First-principles data

r2SCAN+D4 gives zirconium telluride (Zr3Te2) (space group I4/mmm) a unit cell volume (Z = 2) of 260.1 Å³ and a volume per atom of 26.01 Å³.
HSE06 predicts that lutetium zirconium oxide (Lu2ZrO5) (space group C2/c) has a unit cell volume of 439.4 Å³ and a number of formula units Z of 4.
LDA gives WPt4 (space group I4/m) a unit cell volume (10 atoms) of 148.0 Å³.
PET-MAD-S 1.6 (machine-learned potential) predicts that CaB2C2 (space group I4/mcm) has a unit cell volume of 212.3 Å³, a number of atoms in the cell of 20 and a volume per atom of 10.61 Å³.
r2SCAN gives intermetallic Ni4Pd3Al (space group Fmmm) a unit cell volume of 401.9 Å³ and a number of formula units Z of 4.
PBEsol gives nickel germanide (Ni2Ge3) (space group P-3m1) a unit cell volume (Z = 1) of 71.74 Å³.
r2SCAN gives calcium titanium oxide (CaTiO3) (space group R3c) a unit cell volume (hexagonal axes, Z = 6) of 340.2 Å³.
HISS predicts that K2GaF5 (space group P4/mmm) has a unit cell volume of 138.2 Å³ and a number of atoms in the cell of 8.